DFT results

- Zr2NiGe in P21/m: the RPA on the bulk modulus (on r2SCAN's orbitals) bulk modulus by the RPA 144.1 GPa